{"formula": "intermetallic AuCu2Sn", "sg": "Pmmn, no. 59", "xc": "PET-OMAD-S (machine-learned potential)", "unit cell volume (Z = 2) [Å³]": 123.2}
{"formula": "C8H19N3O2SSn2", "sg": "P-1, no. 2", "xc": "r²SCAN+rVV10", "cell volume V (Z = 2) [Å³]": 719.6, "volume per atom [Å³]": 10.28}
{"formula": "intermetallic CuZr", "sg": "Cmcm, no. 63", "xc": "DFT-PBEsol", "cell volume V [Å³]": 135.5, "number of formula units Z": 4}
{"formula": "BiSbS4", "sg": "P-1, no. 2", "xc": "HSE06+D3", "unit-cell volume [Å³]": 290.7, "number of atoms in the cell": 12, "volume per atom [Å³]": 24.23}
{"formula": "PtNiGeSi", "sg": "P2_1/m, no. 11", "xc": "PET-OMat-S (machine-learned potential)", "unit cell volume (8 atoms) [Å³]": 116.3, "volume per atom [Å³]": 14.54}
{"formula": "CaHfPb2O6", "sg": "P4mm", "xc": "DFT-HSE06", "unit cell volume (10 atoms) [Å³]": 145.3}
{"formula": "Cr2Te3", "sg": "P-31c", "xc": "DFT-r2SCAN", "cell volume V [Å³]": 514.8, "number of atoms in the cell": 20, "volume per atom [Å³]": 25.74}
{"formula": "calcium palladium arsenide CaPdAs", "sg": "P6_3/mmc, no. 194", "xc": "DFT-r2SCAN", "cell volume V (6 atoms) [Å³]": 128.5}
{"formula": "intermetallic Al3Cu", "sg": "Pm-3m, no. 221", "xc": "DFT-PBEsol", "conventional cell volume [Å³]": 59.01, "number of atoms in the cell": 4}
{"formula": "PbMg3Se2Te2", "sg": "Cm, no. 8", "xc": "DFT-PBEsol", "unit cell volume [Å³]": 492.9, "number of formula units Z": 2, "volume per atom [Å³]": 30.80}
{"formula": "Ba2NiZn", "sg": "R3m", "xc": "DFT-r2SCAN", "volume of the unit cell (hexagonal axes) [Å³]": 429.3, "number of atoms in the cell": 12}
{"formula": "intermetallic PaTiTc2", "sg": "Fm-3m, no. 225", "xc": "DFT-r2SCAN", "volume of the unit cell [Å³]": 278.1, "number of atoms in the cell": 16}
{"formula": "Rb6NaSbTe", "sg": "Imm2, no. 44", "xc": "DFT-r2SCAN", "volume of the unit cell [Å³]": 1080, "number of formula units Z": 2}
{"formula": "KAsF6", "sg": "R-3, no. 148", "xc": "PET-MAD-S 1.6+D3(BJ) (machine-learned potential)", "cell volume (hexagonal axes, 24 atoms) [Å³]": 321.0}
{"formula": "indium copper oxide InCuO", "sg": "Cmme, no. 67", "xc": "DFT (LDA)", "unit cell volume (12 atoms) [Å³]": 194.7, "volume per atom [Å³]": 16.22}
{"formula": "TaMoCuPt", "sg": "Pmmm", "xc": "optB88-vdW", "unit-cell volume [Å³]": 61.12, "number of atoms in the cell": 4}
{"formula": "intermetallic Ag2Zn3Tl3", "sg": "R32, no. 155", "xc": "HSEsol", "unit cell volume (hexagonal axes, Z = 3) [Å³]": 474.3, "volume per atom [Å³]": 19.76}
{"formula": "intermetallic Sc6Ru7Al16", "sg": "Fm-3m, no. 225", "xc": "DFT-r2SCAN", "volume of the conventional unit cell (Z = 4) [Å³]": 1868, "volume per atom [Å³]": 16.10}
{"formula": "zirconium titanium zinc nitride ZrTiZnN", "sg": "P2/m, no. 10", "xc": "DFT-HSE06", "conventional cell volume [Å³]": 117.5, "number of formula units Z": 2}
{"formula": "chalcopyrite CuGaS2", "sg": "I-42d", "xc": "DFT-r2SCAN", "volume of the conventional unit cell [Å³]": 297.4, "number of atoms in the cell": 16}
{"formula": "ScAu2Al", "sg": "Fm-3m", "xc": "DFT (LDA)", "conventional cell volume [Å³]": 269.1, "number of atoms in the cell": 16}
{"formula": "rock-salt SnSe", "sg": "Fm-3m, no. 225", "xc": "PET-MAD-S 1.6 (machine-learned potential)", "volume of the conventional unit cell (Z = 4) [Å³]": 219.3, "volume per atom [Å³]": 27.41}
{"formula": "hafnium zirconium titanium nitride Hf2ZrTiN4", "sg": "P2/m, no. 10", "xc": "DFT-PBE", "cell volume (8 atoms) [Å³]": 90.83}
{"formula": "URu2Zn20", "sg": "Fd-3m", "xc": "DFT-r2SCAN", "unit cell volume [Å³]": 2806, "number of formula units Z": 8}
{"formula": "thorium hafnium oxide Th3HfO8", "sg": "Pm-3m, no. 221", "xc": "DFT-r2SCAN", "volume of the conventional unit cell [Å³]": 163.8, "number of formula units Z": 1}
{"formula": "intermetallic HfAu3", "sg": "Pmmn, no. 59", "xc": "DFT-r2SCAN", "conventional cell volume [Å³]": 143.7, "number of formula units Z": 2}
{"formula": "Ti4C3N", "sg": "Cmmm", "xc": "DFT-r2SCAN", "cell volume (Z = 2) [Å³]": 159.2, "volume per atom [Å³]": 9.950}
{"formula": "intermetallic Ag5Al4", "sg": "P-1, no. 2", "xc": "DFT-r2SCAN", "unit-cell volume [Å³]": 147.7, "number of atoms in the cell": 9}
{"formula": "ZrPdGe", "sg": "Pnma", "xc": "PET-OMat-S+D3(BJ) (machine-learned potential)", "conventional cell volume (12 atoms) [Å³]": 201.5, "volume per atom [Å³]": 16.79}
{"formula": "lead indium neptunium oxide Pb2InNpO8", "sg": "Cmmm, no. 65", "xc": "DFT-r2SCAN", "cell volume V (24 atoms) [Å³]": 344.2}
{"formula": "yttrium ruthenium boride YRu3B2", "sg": "P6/mmm, no. 191", "xc": "DFT-HSE06", "unit cell volume [Å³]": 77.33, "number of atoms in the cell": 6}
{"formula": "BaAg2GeS4", "sg": "I-42m", "xc": "DFT-HSE06", "cell volume V (Z = 2) [Å³]": 382.4}